DFT results

r2SCAN meta-GGA predicts that vanadium dioxide(M) has a volume of the unit cell (Z = 4) of 116.8 Å³.